DFT results

Ca3Fe3N5 (P-1)
functional: r2SCAN
elastic constant C$_{24}$: 5.4 GPa
elastic constant C$_{25}$: -3.8 GPa
elastic constant C$_{26}$: 19.1 GPa
elastic constant C$_{34}$: 7.9 GPa
elastic constant C$_{35}$: -22.4 GPa
elastic constant C$_{36}$: 4.7 GPa

terbium iridium germanide Tb$_3$Ir$_2$Ge$_3$ (Cmcm)
functional: r2SCAN
elastic constant C$_{44}$: 58.5 GPa
elastic constant C$_{55}$: 58.2 GPa
elastic constant C$_{66}$: 51.5 GPa

LaTe$_2$S (Cmcm)
functional: r²SCAN+rVV10
elastic constant C$_{11}$: 121 GPa
elastic constant C$_{12}$: 8.3 GPa
elastic constant C$_{13}$: 75.8 GPa
elastic constant C$_{22}$: 62.4 GPa
elastic constant C$_{23}$: 8.7 GPa
elastic constant C$_{33}$: 120 GPa

Ti$_8$ON$_3$ (C2/m)
functional: r2SCAN
elastic constant C$_{11}$: 411 GPa
elastic constant C$_{12}$: 90.2 GPa
elastic constant C$_{13}$: 91.4 GPa
elastic constant C$_{22}$: 395 GPa
elastic constant C$_{23}$: 75.6 GPa
elastic constant C$_{33}$: 404 GPa

La$_8$CoSn$_2$ intermetallic (C2/m)
functional: r2SCAN
elastic constant C$_{11}$: 74.9 GPa
elastic constant C$_{12}$: 33.7 GPa
elastic constant C$_{13}$: 27.6 GPa
elastic constant C$_{22}$: 75.0 GPa
elastic constant C$_{23}$: 25.1 GPa
elastic constant C$_{33}$: 69.6 GPa

tetragonal AuNi2MnN (P4/mmm)
functional: r2SCAN
elastic constant C$_{11}$: 326 GPa
elastic constant C$_{12}$: 155 GPa
elastic constant C$_{13}$: 114 GPa
elastic constant C$_{33}$: 338 GPa
elastic constant C$_{44}$: 66.4 GPa
elastic constant C$_{66}$: 69.5 GPa

Sc$_4$Co$_3$Zn intermetallic (P4/mmm)
functional: r2SCAN
elastic constant C$_{11}$: 165 GPa
elastic constant C$_{12}$: 42.9 GPa
elastic constant C$_{13}$: 53.9 GPa
elastic constant C$_{33}$: 147 GPa
elastic constant C$_{44}$: 60.9 GPa
elastic constant C$_{66}$: 55.3 GPa

KVO$_2$(IO$_3$)$_2$·H$_2$O (P2$_1$2$_1$2$_1$)
functional: r2SCAN
elastic constant C$_{44}$: 8.7 GPa
elastic constant C$_{55}$: 20.2 GPa
elastic constant C$_{66}$: 18.5 GPa

strontium iron fluoride SrFeF$_5$ (P2$_1$/c)
functional: r²SCAN+U
elastic constant C$_{11}$: 134 GPa
elastic constant C$_{12}$: 36.3 GPa
elastic constant C$_{13}$: 33.0 GPa
elastic constant C$_{22}$: 113 GPa
elastic constant C$_{23}$: 29.1 GPa
elastic constant C$_{33}$: 130 GPa

HfAu8 (I4/mmm)
functional: r2SCAN
elastic constant C$_{11}$: 167 GPa
elastic constant C$_{12}$: 136 GPa
elastic constant C$_{13}$: 141 GPa
elastic constant C$_{33}$: 176 GPa
elastic constant C$_{44}$: 31.3 GPa
elastic constant C$_{66}$: 22.4 GPa

Mg$_6$Ag$_2$Zn intermetallic (P$\bar{3}$m1)
functional: r2SCAN
elastic constant C$_{11}$: 107 GPa
elastic constant C$_{12}$: 41.2 GPa
elastic constant C$_{13}$: 16.7 GPa
elastic constant C$_{33}$: 126 GPa
elastic constant C$_{44}$: 19.3 GPa
elastic constant C$_{14}$: -16.7 GPa

barium zirconium telluride Ba$_2$ZrTe$_4$ (P2$_1$/m)
functional: r²SCAN+rVV10
elastic constant C$_{46}$: -4.7 GPa

lanthanum iridium palladium germanide La$_2$IrPdGe$_4$ (Amm2)
functional: r2SCAN
elastic constant C$_{11}$: 158 GPa
elastic constant C$_{12}$: 71.1 GPa
elastic constant C$_{13}$: 95.2 GPa
elastic constant C$_{22}$: 148 GPa
elastic constant C$_{23}$: 69.2 GPa
elastic constant C$_{33}$: 172 GPa

3R-silver ferrite
functional: r²SCAN+U
elastic constant C$_{11}$: 223 GPa
elastic constant C$_{12}$: 82.5 GPa
elastic constant C$_{13}$: 92.3 GPa
elastic constant C$_{33}$: 406 GPa
elastic constant C$_{44}$: 11.5 GPa
elastic constant C$_{14}$: 0.2 GPa

C20H34N6NiO4 (P-1)
functional: r²SCAN+rVV10
elastic constant C$_{45}$: -3.3 GPa
elastic constant C$_{46}$: 0.8 GPa
elastic constant C$_{56}$: -3.1 GPa

Sn$_2$CaGeTe$_4$ (P2/m)
functional: r²SCAN+rVV10
elastic constant C$_{46}$: 21.3 GPa

ZrTa$_4$Mn$_5$ intermetallic (P4/mmm)
functional: r2SCAN
elastic constant C$_{11}$: 460 GPa
elastic constant C$_{12}$: 119 GPa
elastic constant C$_{13}$: 117 GPa
elastic constant C$_{33}$: 448 GPa
elastic constant C$_{44}$: 83.7 GPa
elastic constant C$_{66}$: 86.5 GPa

yttrium platinum boride YPt$_2$B$_2$ (C2/c)
functional: r2SCAN
elastic constant C$_{44}$: 72.6 GPa
elastic constant C$_{55}$: 61.3 GPa
elastic constant C$_{66}$: 56.9 GPa
elastic constant C$_{15}$: -7.5 GPa
elastic constant C$_{25}$: 12.9 GPa
elastic constant C$_{35}$: 9.9 GPa

LiSbS2 (C2/c)
functional: r2SCAN
elastic constant C$_{46}$: -0.5 GPa

LiCdBO3 (P-1)
functional: r2SCAN
elastic constant C$_{11}$: 153 GPa
elastic constant C$_{12}$: 80.1 GPa
elastic constant C$_{13}$: 65.6 GPa
elastic constant C$_{22}$: 221 GPa
elastic constant C$_{23}$: 45.6 GPa
elastic constant C$_{33}$: 94.7 GPa

P$_2$S$_7$ (P$\bar{1}$)
functional: r²SCAN+rVV10
elastic constant C$_{24}$: 1.2 GPa
elastic constant C$_{25}$: 0.6 GPa
elastic constant C$_{26}$: -0.6 GPa
elastic constant C$_{34}$: -1.9 GPa
elastic constant C$_{35}$: -9.1 GPa
elastic constant C$_{36}$: 2.3 GPa

LaRuIr2Al4 (R-3m)
functional: r2SCAN
elastic constant C$_{11}$: 278 GPa
elastic constant C$_{12}$: 106 GPa
elastic constant C$_{13}$: 70.8 GPa
elastic constant C$_{33}$: 172 GPa
elastic constant C$_{44}$: 68.0 GPa
elastic constant C$_{14}$: -28.5 GPa

InCuTeS (I2$_1$2$_1$2$_1$)
functional: r²SCAN+rVV10
elastic constant C$_{44}$: 29.7 GPa
elastic constant C$_{55}$: 31.4 GPa
elastic constant C$_{66}$: 35.2 GPa

RuRhPd$_2$ intermetallic (R3m)
functional: r2SCAN
elastic constant C$_{11}$: 367 GPa
elastic constant C$_{12}$: 158 GPa
elastic constant C$_{13}$: 167 GPa
elastic constant C$_{33}$: 376 GPa
elastic constant C$_{44}$: 64.3 GPa
elastic constant C$_{14}$: -18.4 GPa